{"formula": "cubic ScMoV4", "sg": "F-43m", "case": "with the lattice vectors of ScMoCr4", "xc": "DFT (r2SCAN)", "remark": "without LO-TO splitting", "highest optical phonon frequency at Γ [cm-1]": 384}
{"formula": "Sr5Ca2Hf7(BO3)14", "sg": "P-1", "xc": "PBE0", "net magnetization [μB/atom]": 0.00}
{"formula": "B20 CoSi", "sg": "P213", "xc": "B3LYP", "E_form [eV atom⁻¹]": -0.11, "experimental value": "formation enthalpy = -100 kJ/mol (298 K)"}
{"formula": "tetragonal VIr2Zn", "sg": "P4/mmm", "xc": "DFT-PBEsol", "remark": "without LO-TO splitting", "highest optical phonon frequency at Γ [cm-1]": 293}